triclinic F6SrV (space group P-1, triclinic) was studied in r²SCAN+U, where its stiffness matrix element C24 equals 2.0 GPa, its stiffness matrix element C25 equals 8.3 GPa, its stiffness matrix element C26 equals 0.7 GPa, its stiffness matrix element C34 equals 5.6 GPa, its stiffness matrix element C35 equals 3.8 GPa and its stiffness matrix element C36 equals 4.2 GPa.

tetragonal CuRh4Ti3 (space group P4/mmm, tetragonal) was studied in DFT (r2SCAN), where its stiffness matrix element C11 equals 310 GPa, its stiffness matrix element C12 equals 130 GPa, its stiffness matrix element C13 equals 188 GPa, its stiffness matrix element C33 equals 243 GPa, its stiffness matrix element C44 equals 85.1 GPa and its stiffness matrix element C66 equals 11.0 GPa.

Within DFT (r2SCAN), tetragonal AuCu4 (space group I4/m, tetragonal) is found to have a stiffness matrix element C16 of -15.9 GPa.

cubic CrIrMnSi (space group F-43m, cubic) was studied in DFT (r2SCAN), where its stiffness matrix element C11 equals 288 GPa, its stiffness matrix element C12 equals 157 GPa and its stiffness matrix element C44 equals 127 GPa.

Within r²SCAN+rVV10 and r²SCAN, orthorhombic GeSe4Sr3 (space group Pmn21, orthorhombic) is found to have a stiffness matrix element C11 of 102 GPa, a stiffness matrix element C12 of 11.7 GPa, a stiffness matrix element C13 of 11.7 GPa, a stiffness matrix element C22 of 101 GPa, a stiffness matrix element C23 of 13.5 GPa and a stiffness matrix element C33 of 101 GPa.

Within DFT (r2SCAN), orthorhombic C2MoW (space group Pmm2, orthorhombic) is found to have a stiffness matrix element C11 of 945 GPa, a stiffness matrix element C12 of 171 GPa, a stiffness matrix element C13 of 170 GPa, a stiffness matrix element C22 of 688 GPa, a stiffness matrix element C23 of 234 GPa and a stiffness matrix element C33 of 684 GPa.

monoclinic AgFO3S (space group C2/m, monoclinic) was studied in r²SCAN+rVV10 (remark: elastically unstable), where its stiffness matrix element C46 equals 4.3 GPa.

Within DFT (r2SCAN), monoclinic CCrMnSi2Y2 (space group Cm, monoclinic) is found to have a stiffness matrix element C44 of 104 GPa, a stiffness matrix element C55 of 83.8 GPa, a stiffness matrix element C66 of 81.5 GPa, a stiffness matrix element C15 of 19.7 GPa, a stiffness matrix element C25 of -2.9 GPa and a stiffness matrix element C35 of -9.8 GPa.

tetragonal AlMnRu2 (space group P4/mmm, tetragonal) was studied in DFT (r2SCAN), where its stiffness matrix element C11 equals 409 GPa, its stiffness matrix element C12 equals 90.9 GPa, its stiffness matrix element C13 equals 151 GPa, its stiffness matrix element C33 equals 339 GPa, its stiffness matrix element C44 equals 158 GPa and its stiffness matrix element C66 equals 103 GPa.

Within r²SCAN+U, triclinic O24Ti15V (space group P1, triclinic) is found to have a stiffness matrix element C44 of 85.6 GPa, a stiffness matrix element C55 of 84.6 GPa, a stiffness matrix element C66 of 68.6 GPa, a stiffness matrix element C14 of -13.8 GPa, a stiffness matrix element C15 of -1.7 GPa and a stiffness matrix element C16 of -8.5 GPa.

Within r²SCAN+U, Cu2Co(AsO4)2 (space group P-1) is found to have a stiffness matrix element C24 of 8.3 GPa, a stiffness matrix element C25 of 11.6 GPa, a stiffness matrix element C26 of -28.6 GPa, a stiffness matrix element C34 of 31.5 GPa, a stiffness matrix element C35 of 33.4 GPa and a stiffness matrix element C36 of -11.2 GPa.

rhombohedral Mg4Pt2Zn (space group R-3m, rhombohedral) was studied in DFT (r2SCAN), where its stiffness matrix element C11 equals 136 GPa, its stiffness matrix element C12 equals 83.6 GPa, its stiffness matrix element C13 equals 53.2 GPa, its stiffness matrix element C33 equals 131 GPa, its stiffness matrix element C44 equals 23.7 GPa and its stiffness matrix element C14 equals -11.7 GPa.

Within DFT (r2SCAN), orthorhombic CuGa2Sr2Zn (space group Ibam, orthorhombic) is found to have a stiffness matrix element C44 of 25.1 GPa, a stiffness matrix element C55 of 43.1 GPa and a stiffness matrix element C66 of 22.9 GPa.

orthorhombic NbRhTa4 (space group Cmmm, orthorhombic) was studied in DFT (r2SCAN), where its stiffness matrix element C11 equals 334 GPa, its stiffness matrix element C12 equals 152 GPa, its stiffness matrix element C13 equals 179 GPa, its stiffness matrix element C22 equals 336 GPa, its stiffness matrix element C23 equals 157 GPa and its stiffness matrix element C33 equals 334 GPa.

La6YMg5 (space group Cmmm) was studied in DFT (r2SCAN), where its stiffness matrix element C44 equals 31.6 GPa, its stiffness matrix element C55 equals 32.3 GPa and its stiffness matrix element C66 equals 8.0 GPa.

Ba2GeTe4 (space group Ama2) was studied in r²SCAN+rVV10 and r²SCAN, where its stiffness matrix element C11 equals 38.5 GPa, its stiffness matrix element C12 equals 11.0 GPa, its stiffness matrix element C13 equals 22.5 GPa, its stiffness matrix element C22 equals 32.1 GPa, its stiffness matrix element C23 equals 15.2 GPa and its stiffness matrix element C33 equals 48.2 GPa.

La5IrSe4 (space group I4/mmm) was studied in r²SCAN+rVV10, where its stiffness matrix element C11 equals 108 GPa, its stiffness matrix element C12 equals 69.5 GPa, its stiffness matrix element C13 equals 32.9 GPa, its stiffness matrix element C33 equals 171 GPa, its stiffness matrix element C44 equals 25.4 GPa and its stiffness matrix element C66 equals 69.2 GPa.

monoclinic InSTe (space group P21/c, monoclinic) was studied in r²SCAN+rVV10, where its stiffness matrix element C46 equals -0.2 GPa.

Within DFT (r2SCAN), tetragonal Ni3P (space group P42/n, tetragonal) is found to have a stiffness matrix element C11 of 271 GPa, a stiffness matrix element C12 of 200 GPa, a stiffness matrix element C13 of 186 GPa, a stiffness matrix element C33 of 294 GPa, a stiffness matrix element C44 of 71.9 GPa and a stiffness matrix element C66 of 76.0 GPa.

monoclinic Y5Zn (space group C2/m, monoclinic) was studied in DFT (r2SCAN), where its stiffness matrix element C11 equals 78.7 GPa, its stiffness matrix element C12 equals 27.4 GPa, its stiffness matrix element C13 equals 19.3 GPa, its stiffness matrix element C22 equals 87.2 GPa, its stiffness matrix element C23 equals 29.4 GPa and its stiffness matrix element C33 equals 70.9 GPa.

triclinic GeInS5Ta (space group P-1, triclinic) was studied in DFT (r2SCAN), where its stiffness matrix element C11 equals 21.4 GPa, its stiffness matrix element C12 equals 6.0 GPa, its stiffness matrix element C13 equals 12.9 GPa, its stiffness matrix element C22 equals 77.6 GPa, its stiffness matrix element C23 equals 9.1 GPa and its stiffness matrix element C33 equals 44.2 GPa.

Within r²SCAN+U, Li3Fe2(PO4)3 (space group R-3) is found to have a stiffness matrix element C15 of 4.2 GPa.

Within r²SCAN+rVV10, BaYS2F (space group P4/mmm) is found to have a stiffness matrix element C11 of 148 GPa, a stiffness matrix element C12 of 33.4 GPa, a stiffness matrix element C13 of 21.1 GPa, a stiffness matrix element C33 of 176 GPa, a stiffness matrix element C44 of 24.2 GPa and a stiffness matrix element C66 of 35.7 GPa.

Within r²SCAN+rVV10 and r²SCAN, Ga3AsSe3 (space group Cm) is found to have a stiffness matrix element C44 of 34.6 GPa, a stiffness matrix element C55 of 24.8 GPa, a stiffness matrix element C66 of 18.9 GPa, a stiffness matrix element C15 of -1.8 GPa, a stiffness matrix element C25 of 4.7 GPa and a stiffness matrix element C35 of -12.5 GPa.

monoclinic K3NaO8Se2 (space group C2/c, monoclinic) was studied in DFT (r2SCAN), where its stiffness matrix element C11 equals 59.8 GPa, its stiffness matrix element C12 equals 25.1 GPa, its stiffness matrix element C13 equals 12.0 GPa, its stiffness matrix element C22 equals 63.9 GPa, its stiffness matrix element C23 equals 14.7 GPa and its stiffness matrix element C33 equals 77.0 GPa.

α-CTa2 was studied in DFT (r2SCAN), where its stiffness matrix element C11 equals 494 GPa, its stiffness matrix element C12 equals 173 GPa, its stiffness matrix element C13 equals 148 GPa, its stiffness matrix element C33 equals 531 GPa, its stiffness matrix element C44 equals 135 GPa and its stiffness matrix element C14 equals -45.5 GPa.

Within DFT (r2SCAN), orthorhombic B4Ta2Zr (space group Immm, orthorhombic) is found to have a stiffness matrix element C44 of 257 GPa, a stiffness matrix element C55 of 220 GPa and a stiffness matrix element C66 of 274 GPa.

Within r²SCAN+U, BaVMo2O8 (space group P-3m1) is found to have a stiffness matrix element C11 of 108 GPa, a stiffness matrix element C12 of 62.5 GPa, a stiffness matrix element C13 of 39.5 GPa, a stiffness matrix element C33 of 79.3 GPa, a stiffness matrix element C44 of 25.8 GPa and a stiffness matrix element C14 of 7.7 GPa.

orthorhombic Pt4Y (space group Imma, orthorhombic) was studied in DFT (r2SCAN), where its stiffness matrix element C11 equals 268 GPa, its stiffness matrix element C12 equals 143 GPa, its stiffness matrix element C13 equals 195 GPa, its stiffness matrix element C22 equals 259 GPa, its stiffness matrix element C23 equals 109 GPa and its stiffness matrix element C33 equals 312 GPa.

monoclinic Na3NbO4 (space group C2/m, monoclinic) was studied in DFT (r2SCAN), where its stiffness matrix element C44 equals 38.2 GPa, its stiffness matrix element C55 equals 41.0 GPa, its stiffness matrix element C66 equals 58.7 GPa, its stiffness matrix element C15 equals 12.2 GPa, its stiffness matrix element C25 equals -8.4 GPa and its stiffness matrix element C35 equals 2.9 GPa.

Within DFT (r2SCAN), orthorhombic K2O4Se (space group Pnma, orthorhombic) (remark: elastically unstable) is found to have a stiffness matrix element C11 of 60.1 GPa, a stiffness matrix element C12 of 16.6 GPa, a stiffness matrix element C13 of 18.0 GPa, a stiffness matrix element C22 of 42.1 GPa, a stiffness matrix element C23 of 19.5 GPa and a stiffness matrix element C33 of 51.7 GPa.

Within DFT (r2SCAN), monoclinic IS8Si2Tb3 (space group C2/c, monoclinic) is found to have a stiffness matrix element C44 of 37.2 GPa, a stiffness matrix element C55 of 16.7 GPa, a stiffness matrix element C66 of 27.9 GPa, a stiffness matrix element C15 of 7.9 GPa, a stiffness matrix element C25 of -5.6 GPa and a stiffness matrix element C35 of -5.8 GPa.